DFT results

## K2PbS2O8 (space group No. 166)
r2SCAN meta-GGA results
cell volume V (hexagonal axes): 544.7 Å³
number of atoms in the cell: 39

## ZnAl3 (space group Cmmm)
DFT (PBEsol) results
cell volume V (8 atoms): 126.0 Å³

## Pd3Ni3Ag2AuGa6 (space group R3)
r²SCAN+rVV10 results
cell volume V (hexagonal axes): 689.2 Å³
number of atoms in the cell: 45
volume per atom: 15.32 Å³

## InGaS3 (space group No. 169)
DFT (PBEsol) results
cell volume V (Z = 6): 699.8 Å³

## W3SSe5 (space group No. 156)
rVV10 results
cell volume V: 187.9 Å³
number of formula units Z: 1

## MgYAuGa (space group F-43m)
WC results
cell volume V: 318.7 Å³
number of atoms in the cell: 16

## PbMgSnSe3 (space group No. 5)
HSE06 hybrid DFT results
cell volume V (12 atoms): 310.9 Å³

## WFeIr2 (space group No. 123)
r2SCAN meta-GGA results
cell volume V: 54.46 Å³
number of formula units Z: 1
volume per atom: 13.61 Å³

## ScFe6Al6 (space group Immm)
r2SCAN meta-GGA results
cell volume V (Z = 2): 356.7 Å³

## S3O4F6 (space group No. 5)
r²SCAN+D4 results
cell volume V (Z = 2): 361.4 Å³

## Ruddlesden–Popper K3Cd2F7 (space group I4/mmm)
DFT-LDA results
cell volume V (24 atoms): 395.7 Å³

## lead zirconate titanate 50/50 (Pb2ZrTiO6) (space group No. 127)
DFT (PBEsol) results
cell volume V: 259.2 Å³
number of atoms in the cell: 20
volume per atom: 12.96 Å³

## Na2AcScSe4 (space group No. 10)
DFT (PBEsol) results
cell volume V: 209.7 Å³
number of formula units Z: 1

## In3NTe3 (space group No. 189)
DFT (PBEsol) results
cell volume V (Z = 1): 179.4 Å³
volume per atom: 25.63 Å³

## CdZnS2 (space group P3m1)
DFT (PBEsol) results
cell volume V (12 atoms): 262.5 Å³

## La2Ge3Si (space group No. 69)
r2SCAN meta-GGA results
cell volume V (48 atoms): 1136 Å³

## Hf2Br6Cl (space group No. 5)
r²SCAN+rVV10 results
cell volume V (36 atoms): 1129 Å³

## Ta2V (space group No. 139)
DFT (PBEsol) results
cell volume V: 96.75 Å³
number of atoms in the cell: 6

## iron monoantimonide (FeSb) (space group No. 194)
DFT (PBEsol) results
remark: not the ground state
cell volume V (4 atoms): 66.82 Å³
volume per atom: 16.71 Å³

## reidite (zirconium(IV) silicate)
PET-OMat-S (machine-learned potential) results
cell volume V (24 atoms): 241.7 Å³

## trilithium tantalate (Li3TaO4) (space group No. 31)
r2SCAN meta-GGA results
cell volume V (16 atoms): 178.7 Å³

## Sc2MoB6 (space group No. 191)
r2SCAN meta-GGA results
cell volume V (Z = 1): 83.99 Å³
volume per atom: 9.332 Å³

## Co2Pt3Ni (space group P1)
r2SCAN meta-GGA results
cell volume V: 80.35 Å³
number of atoms in the cell: 6

## Na4TlBr5 (space group No. 87)
r²SCAN+rVV10 results
cell volume V: 564.0 Å³
number of atoms in the cell: 20
volume per atom: 28.20 Å³

## Lu2Mo2C3 (space group No. 12)
r2SCAN meta-GGA results
cell volume V: 196.3 Å³
number of formula units Z: 2

## CsEuHgSe3 (space group No. 63)
r²SCAN+rVV10 results
cell volume V: 764.6 Å³
number of atoms in the cell: 24
volume per atom: 31.86 Å³

## La5Ge3 (space group No. 193)
DFT (PBEsol) results
cell volume V (16 atoms): 465.9 Å³
volume per atom: 29.12 Å³

## Sc2Rh3In2 (space group No. 166)
MACE-MPA-0 (machine-learned potential) results
cell volume V (hexagonal axes, 21 atoms): 389.9 Å³

## CoNi3TaGe (space group No. 156)
MACE-MPA-0 (machine-learned potential) results
cell volume V (6 atoms): 74.34 Å³

## Nb2OsB2 (space group P4/mnc)
r2SCAN meta-GGA results
cell volume V: 238.8 Å³
number of formula units Z: 4
volume per atom: 11.94 Å³

## MgNi4As2 (space group No. 136)
r2SCAN meta-GGA results
cell volume V: 186.1 Å³
number of formula units Z: 2

## BaAg6Ge2 (space group No. 123)
r²SCAN+rVV10 results
cell volume V (Z = 1): 181.6 Å³